* C10H12AgN3O6 [P-1, triclinic]: r2SCAN+rVV10 electron mass 5° off the [01−1] direction 1.4 m₀, electron mass 11° off the [011] direction 12 m₀, electron effective mass at 8° from the normal to the bc plane 40 m₀
* Cd2Te7Zn5 [P1, triclinic], Hg-for-Zn substitution (Hg_Zn) (site 2 of 5), 1 in 10: HSE06 calculated maximum bandgap in the neighbourhood of the Fermi energy 1.723 eV, calculated E_LUMO − E_HOMO 1.723 eV
* CrGe2LiO6 [C2/c, monoclinic]: r2SCAN+U (remark: has imaginary modes; without LO-TO splitting) highest Γ-point phonon frequency 927 cm-1
* Sr2Au [Cmce]: PBEsol V/N 40.6 Å3/atom
* lithium boron nitride [P2_1/c, monoclinic]: r2SCAN Li rms displacement from equilibrium along a, ⟨u_a²⟩^(1/2), at 298 K 0.118 angstrom, b-axis RMS displacement of Li at 298 K 0.126 angstrom, root-mean-square displacement of lithium along the c axis at 298 K 0.116 angstrom, B rms displacement from equilibrium along a, ⟨u_a²⟩^(1/2), at 298 K 0.081 angstrom, b-axis RMS displacement of B at 298 K 0.090 angstrom, root-mean-square displacement of boron along the c axis at 298 K 0.088 angstrom
* NNb2Zr [P4/nmm, tetragonal]: r2SCAN imaginary part of the dielectric constant due to interband transitions at 0.5 eV 82, imaginary part of the dielectric constant due to interband transitions at 0.75 eV 53, imaginary part of the dielectric constant due to interband transitions at 1 eV 53, imaginary part of the dielectric constant due to interband transitions at 1.25 eV 48, imaginary part of the dielectric constant due to interband transitions at 1.5 eV 28, imaginary part of the dielectric constant due to interband transitions at 2 eV 18
* BiCu2LaO2S2 [P4mm, tetragonal], interstitial H (H_i), in the growth that favours it most: r2SCAN with HSE06 band edges formation energy (charge +1, Fermi level at VBM) 0.47 eV, formation energy (charge 0, Fermi level at VBM) 1.88 eV, formation energy (charge -1, Fermi level at VBM) 3.44 eV
* ZrNCl/SnSe bilayer: r2SCAN+rVV10 with HSE06 band edges (remark: unreliable, as it has next to no gap; this method failed a lab check: barrier for holes) valence band offset Ev(SnSe) − Ev(ZrNCl) 2.38 eV